DFT results

Ca4DyO(BO3)3 in Cm / r²SCAN / isochoric molar heat capacity at 50 K: 47 J/(mol K) / isochoric molar heat capacity at 100 K: 133 J/(mol K) / isochoric molar heat capacity at 200 K: 248 J/(mol K) / isochoric molar heat capacity at 298 K: 308 J/(mol K) / isochoric molar heat capacity at 600 K: 391 J/(mol K) / isochoric molar heat capacity at 1000 K: 425 J/(mol K)
cubic Sr2AlRuO6 in Fm-3m, No. 225 / r²SCAN / isochoric molar heat capacity at 50 K: 27 J/(mol K) / isochoric molar heat capacity at 100 K: 81 J/(mol K) / isochoric molar heat capacity at 200 K: 156 J/(mol K) / isochoric molar heat capacity at 298 K: 194 J/(mol K) / isochoric molar heat capacity at 600 K: 232 J/(mol K) / isochoric molar heat capacity at 1000 K: 243 J/(mol K)
hexagonal Cs3V2Cl9 in P6_3/mmc, No. 194 / r²SCAN+U+rVV10 / isochoric molar heat capacity at 50 K: 140 J/(mol K) / isochoric molar heat capacity at 100 K: 238 J/(mol K) / isochoric molar heat capacity at 200 K: 308 J/(mol K) / isochoric molar heat capacity at 298 K: 329 J/(mol K) / isochoric molar heat capacity at 600 K: 344 J/(mol K) / isochoric molar heat capacity at 1000 K: 347 J/(mol K)
cubic TiTc in Pm-3m, No. 221 / r²SCAN / isochoric molar heat capacity at 50 K: 7.6 J/(mol K) / isochoric molar heat capacity at 100 K: 25.8 J/(mol K) / isochoric molar heat capacity at 200 K: 41.4 J/(mol K) / isochoric molar heat capacity at 298 K: 45.8 J/(mol K) / isochoric molar heat capacity at 600 K: 48.8 J/(mol K) / isochoric molar heat capacity at 1000 K: 49.4 J/(mol K)
trigonal RuIrF6 in P312, No. 149 / r²SCAN / isochoric molar heat capacity at 50 K: 27.2 J/(mol K) / isochoric molar heat capacity at 100 K: 70.4 J/(mol K) / isochoric molar heat capacity at 200 K: 129.6 J/(mol K) / isochoric molar heat capacity at 298 K: 160.0 J/(mol K) / isochoric molar heat capacity at 600 K: 188.0 J/(mol K) / isochoric molar heat capacity at 1000 K: 195.2 J/(mol K)
spinel CoFe2O4 in Fd-3m / r²SCAN+U / isochoric molar heat capacity at 50 K: 13.3 J/(mol K) / isochoric molar heat capacity at 100 K: 47.6 J/(mol K) / isochoric molar heat capacity at 200 K: 105.7 J/(mol K) / isochoric molar heat capacity at 298 K: 135.1 J/(mol K) / isochoric molar heat capacity at 600 K: 163.1 J/(mol K) / isochoric molar heat capacity at 1000 K: 170.1 J/(mol K) [experiment: heat capacity 152.2 J/(mol K) (spinel, ceramic, 296.02 K)]
sudovikovite (platinum(IV) selenide) (PtSe2) / r²SCAN+rVV10 / isochoric molar heat capacity at 50 K: 19.8 J/(mol K) / isochoric molar heat capacity at 100 K: 47.1 J/(mol K) / isochoric molar heat capacity at 200 K: 65.7 J/(mol K) / isochoric molar heat capacity at 298 K: 70.5 J/(mol K) / isochoric molar heat capacity at 600 K: 73.8 J/(mol K) / isochoric molar heat capacity at 1000 K: 74.4 J/(mol K)
monoclinic KEuPdO3 in C2/m, No. 12 / r²SCAN / isochoric molar heat capacity at 50 K: 29.4 J/(mol K) / isochoric molar heat capacity at 100 K: 70.8 J/(mol K) / isochoric molar heat capacity at 200 K: 111.6 J/(mol K) / isochoric molar heat capacity at 298 K: 128.4 J/(mol K) / isochoric molar heat capacity at 600 K: 143.4 J/(mol K) / isochoric molar heat capacity at 1000 K: 147.0 J/(mol K)
monoclinic SrBiCuSe3 in P2_1/m, No. 11 / r²SCAN+rVV10 / isochoric molar heat capacity at 50 K: 72.6 J/(mol K) / isochoric molar heat capacity at 100 K: 120.0 J/(mol K) / isochoric molar heat capacity at 200 K: 141.0 J/(mol K) / isochoric molar heat capacity at 298 K: 145.8 J/(mol K) / isochoric molar heat capacity at 600 K: 148.8 J/(mol K) / isochoric molar heat capacity at 1000 K: 149.4 J/(mol K)
rhombohedral RbZn2(BO3)Cl2 in R32, No. 155 / r²SCAN / isochoric molar heat capacity at 50 K: 62.1 J/(mol K) / isochoric molar heat capacity at 100 K: 108.9 J/(mol K) / isochoric molar heat capacity at 200 K: 152.1 J/(mol K) / isochoric molar heat capacity at 298 K: 173.7 J/(mol K) / isochoric molar heat capacity at 600 K: 203.4 J/(mol K) / isochoric molar heat capacity at 1000 K: 216.0 J/(mol K)
tetragonal Cu2HgSnTe4 in I-42m, No. 121 / r²SCAN+rVV10 / isochoric molar heat capacity at 50 K: 97.6 J/(mol K) / isochoric molar heat capacity at 100 K: 157.6 J/(mol K) / isochoric molar heat capacity at 200 K: 187.2 J/(mol K) / isochoric molar heat capacity at 298 K: 193.6 J/(mol K) / isochoric molar heat capacity at 600 K: 198.4 J/(mol K) / isochoric molar heat capacity at 1000 K: 199.2 J/(mol K)
monoclinic silver antimony disulfide (AgSbS2) in C2/c, No. 15 / r²SCAN / isochoric molar heat capacity at 50 K: 40.4 J/(mol K) / isochoric molar heat capacity at 100 K: 65.2 J/(mol K) / isochoric molar heat capacity at 200 K: 86.8 J/(mol K) / isochoric molar heat capacity at 298 K: 93.2 J/(mol K) / isochoric molar heat capacity at 600 K: 98.0 J/(mol K) / isochoric molar heat capacity at 1000 K: 99.2 J/(mol K)
Mg2P2Se6 in C2/m / r²SCAN+rVV10 / isochoric molar heat capacity at 50 K: 71 J/(mol K) / isochoric molar heat capacity at 100 K: 143 J/(mol K) / isochoric molar heat capacity at 200 K: 203 J/(mol K) / isochoric molar heat capacity at 298 K: 225 J/(mol K) / isochoric molar heat capacity at 600 K: 243 J/(mol K) / isochoric molar heat capacity at 1000 K: 247 J/(mol K)
monoclinic Y4N2SeS2 in C2/m, No. 12 / r²SCAN / isochoric molar heat capacity at 50 K: 43.2 J/(mol K) / isochoric molar heat capacity at 100 K: 109.8 J/(mol K) / isochoric molar heat capacity at 200 K: 171.9 J/(mol K) / isochoric molar heat capacity at 298 K: 195.3 J/(mol K) / isochoric molar heat capacity at 600 K: 216.0 J/(mol K) / isochoric molar heat capacity at 1000 K: 221.4 J/(mol K)
monoclinic GeTa2O6 in Cc, No. 9 / r²SCAN / isochoric molar heat capacity at 50 K: 27.9 J/(mol K) / isochoric molar heat capacity at 100 K: 74.7 J/(mol K) / isochoric molar heat capacity at 200 K: 138.6 J/(mol K) / isochoric molar heat capacity at 298 K: 171.9 J/(mol K) / isochoric molar heat capacity at 600 K: 207.9 J/(mol K) / isochoric molar heat capacity at 1000 K: 217.8 J/(mol K)
tetragonal Y2MoO6 in I4_1/acd, No. 142 / r²SCAN / isochoric molar heat capacity at 50 K: 28.8 J/(mol K) / isochoric molar heat capacity at 100 K: 74.7 J/(mol K) / isochoric molar heat capacity at 200 K: 137.7 J/(mol K) / isochoric molar heat capacity at 298 K: 171.0 J/(mol K) / isochoric molar heat capacity at 600 K: 207.0 J/(mol K) / isochoric molar heat capacity at 1000 K: 217.8 J/(mol K)